Simulation summary

With r2SCAN+rVV10, we obtain for calcium lanthanum magnesium nitride (Ca2LaMgN) (#123) a Fermi-level DOS projected onto Ca 3d orbitals (per eV per Ca atom) of 0.28, a Fermi-level DOS projected onto La 5d orbitals (per eV per La atom) of 0.83, a Fermi-level DOS projected onto La 4f orbitals (per eV per La atom) of 0.039 and a Fermi-level DOS projected onto N 2p orbitals (per eV per N atom) of 0.029.
Calculations on lanthanum nickel tin germanide (La2Ni3SnGe4) (#115) with r²SCAN yield a Fermi-level DOS projected onto La 5d orbitals (per eV per La atom) of 0.35, a Fermi-level DOS projected onto La 4f orbitals (per eV per La atom) of 0.072, a Fermi-level DOS projected onto Ni 3d orbitals (per eV per Ni atom) of 0.44, a Fermi-level DOS projected onto Sn 5s orbitals (per eV per Sn atom) of 0.035, a Fermi-level DOS projected onto Sn 5p orbitals (per eV per Sn atom) of 0.13 and a Fermi-level DOS projected onto Ge 4s orbitals (per eV per Ge atom) of 0.040.
Calculations on the Pd-Au-Zn compound PdAuZn4 (#12) with r²SCAN yield a Fermi-level DOS projected onto Pd 4d orbitals (per eV per Pd atom) of 0.24, a Fermi-level DOS projected onto Au 5d orbitals (per eV per Au atom) of 0.10 and a Fermi-level DOS projected onto Zn 3d orbitals (per eV per Zn atom) of 0.007.
Calculations on the Y-Ag-Zn compound YAg3Zn8 (#156) with r²SCAN yield a Fermi-level DOS projected onto Y 4d orbitals (per eV per Y atom) of 1.14, a Fermi-level DOS projected onto Ag 4d orbitals (per eV per Ag atom) of 0.063 and a Fermi-level DOS projected onto Zn 3d orbitals (per eV per Zn atom) of 0.010.
Calculations on niobium vanadium gallium carbide (NbVGaC) (#186) with r²SCAN yield a Fermi-level DOS projected onto Nb 4d orbitals (per eV per Nb atom) of 0.60, a Fermi-level DOS projected onto V 3d orbitals (per eV per V atom) of 1.35, a Fermi-level DOS projected onto Ga 4s orbitals (per eV per Ga atom) of 0.003, a Fermi-level DOS projected onto Ga 4p orbitals (per eV per Ga atom) of 0.15 and a Fermi-level DOS projected onto C 2p orbitals (per eV per C atom) of 0.055.
With r²SCAN, we obtain for the Ti-V-W compound TiV4W2 (#1) a Fermi-level DOS projected onto Ti 3d orbitals (per eV per Ti atom) of 1.12, a Fermi-level DOS projected onto V 3d orbitals (per eV per V atom) of 1.04 and a Fermi-level DOS projected onto W 5d orbitals (per eV per W atom) of 0.44.
With r²SCAN, we obtain for LaCuGe (P63/mmc) a Fermi-level DOS projected onto La 5d orbitals (per eV per La atom) of 0.36, a Fermi-level DOS projected onto La 4f orbitals (per eV per La atom) of 0.019, a Fermi-level DOS projected onto Cu 3d orbitals (per eV per Cu atom) of 0.040, a Fermi-level DOS projected onto Ge 4s orbitals (per eV per Ge atom) of 0.002 and a Fermi-level DOS projected onto Ge 4p orbitals (per eV per Ge atom) of 0.087.
Calculations on HgCu2GeTe2Se2 (#5) with r2SCAN+rVV10 yield a Fermi-level DOS projected onto Cu 3d orbitals (per eV per Cu atom) of 0.012, a Fermi-level DOS projected onto Hg 5d orbitals (per eV per Hg atom) of 0.001, a Fermi-level DOS projected onto Ge 4s orbitals (per eV per Ge atom) of 0.001, a Fermi-level DOS projected onto Ge 4p orbitals (per eV per Ge atom) of 0.001, a Fermi-level DOS projected onto Te 5s orbitals (per eV per Te atom) of 0.00 and a Fermi-level DOS projected onto Te 5p orbitals (per eV per Te atom) of 0.012.
Calculations on the La-Y-Rh-Ga compound LaYRhGa (#38) with r²SCAN yield a Fermi-level DOS projected onto La 5d orbitals (per eV per La atom) of 0.84, a Fermi-level DOS projected onto La 4f orbitals (per eV per La atom) of 0.10, a Fermi-level DOS projected onto Y 4d orbitals (per eV per Y atom) of 0.73, a Fermi-level DOS projected onto Rh 4d orbitals (per eV per Rh atom) of 0.32, a Fermi-level DOS projected onto Ga 4s orbitals (per eV per Ga atom) of 0.015 and a Fermi-level DOS projected onto Ga 4p orbitals (per eV per Ga atom) of 0.63.
Calculations on τ-boride Ni21Zr2B6 with r²SCAN yield a Fermi-level DOS projected onto Zr 4d orbitals (per eV per Zr atom) of 0.42, a Fermi-level DOS projected onto Ni 3d orbitals (per eV per Ni atom) of 0.71 and a Fermi-level DOS projected onto B 2p orbitals (per eV per B atom) of 0.26.
Calculations on the Mo-Pd compound MoPd3 (#166) with r²SCAN yield a Fermi-level DOS projected onto Mo 4d orbitals (per eV per Mo atom) of 1.56 and a Fermi-level DOS projected onto Pd 4d orbitals (per eV per Pd atom) of 0.92.
Calculations on Ba3YMnS6 (R-3c) with r2SCAN+rVV10 yield a Fermi-level DOS projected onto Ba 5d orbitals (per eV per Ba atom) of 0.074, a Fermi-level DOS projected onto Y 4d orbitals (per eV per Y atom) of 0.021, a Fermi-level DOS projected onto Mn 3d orbitals (per eV per Mn atom) of 1.01 and a Fermi-level DOS projected onto S 3p orbitals (per eV per S atom) of 0.35.
With r²SCAN, we obtain for barium silver germanide (BaAgGe) (#51) a Fermi-level DOS projected onto Ba 5d orbitals (per eV per Ba atom) of 0.35, a Fermi-level DOS projected onto Ag 4d orbitals (per eV per Ag atom) of 0.024, a Fermi-level DOS projected onto Ge 4s orbitals (per eV per Ge atom) of 0.027 and a Fermi-level DOS projected onto Ge 4p orbitals (per eV per Ge atom) of 0.28.
Calculations on barium palladium gold phosphide (Ba8PdAu2P) (#10) with r²SCAN yield a Fermi-level DOS projected onto Ba 5d orbitals (per eV per Ba atom) of 0.68, a Fermi-level DOS projected onto Pd 4d orbitals (per eV per Pd atom) of 0.047, a Fermi-level DOS projected onto Au 5d orbitals (per eV per Au atom) of 0.015 and a Fermi-level DOS projected onto P 3p orbitals (per eV per P atom) of 0.23.
With r²SCAN, we obtain for the Mg-Mo-Ir compound MgMo4Ir5 (#123) a Fermi-level DOS projected onto Mo 4d orbitals (per eV per Mo atom) of 0.59 and a Fermi-level DOS projected onto Ir 5d orbitals (per eV per Ir atom) of 0.39.
Calculations on the Hf-Ti-Rh compound HfTi2Rh3 (#123) with r²SCAN yield a Fermi-level DOS projected onto Hf 5d orbitals (per eV per Hf atom) of 0.90, a Fermi-level DOS projected onto Ti 3d orbitals (per eV per Ti atom) of 0.89 and a Fermi-level DOS projected onto Rh 4d orbitals (per eV per Rh atom) of 0.47.